Simulation summary

formula  space group  method  remark  total magnetic moment [μB/formula unit]
Li₄Cu₃AcF₁₂  Im3̄  r²SCAN+U  -  2.0
MnAu  Pm3̄m  DFT (LDA)  not the ground state  3.84
Ti8SnGe7Sb4Te4  Cmm2  DFT (r2SCAN)  -  0.00
La₂Ni₂Cu₄P₅  I4/mmm  DFT (PBE)  -  0.00
Nb2WReSe8  Pmm2  LDA+SOC  -  0.00
Si₂O(BO₃)₂  Cc  DFT (r2SCAN)  -  0.00
LuO(OH)  P2₁/m  r²SCANh  -  0.00
In2SnBi2  P-1  r²SCAN+rVV10  -  0.00